Computed values

With HSE, we obtain for a Pd(i) center in PdGeO4 (C2/m) a transition level above valence band (+2/+1) of 2.48 eV and a transition level below conduction band (+2/+1) of 0.63 eV.
With r²SCAN with HSE06 band edges, we obtain for a F(O) center in celestine (strontium sulfate) (Pnma) (4c site (0.2, 0.25, 0.54)) a transition level above valence band (0/-1) of 3.60 eV and a transition level below conduction band (0/-1) of 4.50 eV.
Calculations on a C(P) center in BeSiP2 (I-42d) with HSE yield a transition level above valence band (0/-1) of 0.09 eV and a transition level below conduction band (0/-1) of 1.78 eV.
Calculations on a Se(B) center in CuBSe2 (Pna21) with HSE (remark: further charges may be stable) yield a transition level above valence band (+1/0) of 0.30 eV, a transition level below conduction band (+1/0) of 2.31 eV, a transition level above valence band (0/-1) of 0.72 eV, a transition level below conduction band (0/-1) of 1.89 eV, a transition level above valence band (-1/-3) of 1.87 eV and a transition level below conduction band (-1/-3) of 0.73 eV.